First-principles data

BaPt<sub>2</sub>Sr<sub>3</sub> (P-4m2) / r2SCAN+rVV10 / total spin moment 0.00 μB per formula unit
BNaO<sub>2</sub> (P2<sub>1</sub>) / r2SCAN+rVV10 / magnetic moment 0.00 μB/formula unit
beta-Li3N (P63/mmc) / GGA-PBE / net magnetic moment 0.00 μB/formula unit
Ge<sub>2</sub>MnNa<sub>2</sub>Se<sub>6</sub> (I4/mcm) / HSE06+D3 (remark: D3 may have made this false; in its own antiferromagnetic order) / net moment per formula unit 0.00 μB
HoTiO3Cl (C2/m) / r2SCAN meta-GGA (remark: 4f moments left out) / net magnetic moment 0.00 μB per formula unit
AgB<sub>2</sub>Li<sub>2</sub> (R-3m) / r2SCAN meta-GGA / magnetic moment per formula unit 0.00 μB
GdGePd<sub>2</sub>Si (Cmcm) / r2SCAN meta-GGA (remark: another spin order may be lower) / total spin moment per formula unit 7.17 μB
Al<sub>2</sub>CTi<sub>6</sub> (Fm-3m) / PBEsol+SOC / total magnetic moment per formula unit 1.96 μB
C<sub>2</sub>CeW (Pnma) / r2SCAN meta-GGA / total magnetic moment 0.00 μB/formula unit
CrFe2Al (P4/mmm) / WC / net magnetic moment 0.00 μB per formula unit
GeMn<sub>4</sub>Pr<sub>2</sub>Si<sub>3</sub> (Amm2) / MS1 (remark: doubtful; another spin order may be lower) / magnetic moment 12.11 μB per formula unit
OScZn (P2<sub>1</sub>/c) / r2SCAN meta-GGA / magnetic moment per formula unit 0.00 μB
SnTiZn<sub>2</sub> (P4/mmm) / r2SCAN meta-GGA / magnetic moment per formula unit 0.00 μB
Ba<sub>2</sub>NiO<sub>12</sub>Po<sub>3</sub> (R-3m) / r2SCAN meta-GGA / net magnetic moment 0.00 μB per formula unit
GeHfS (P4/nmm) / r2SCAN+rVV10 / net magnetic moment 0.00 μB/formula unit
AlCrNi<sub>2</sub> (Pm-3m) / GGA-PBEsol (remark: not the ground state) / total spin moment 2.79 μB/formula unit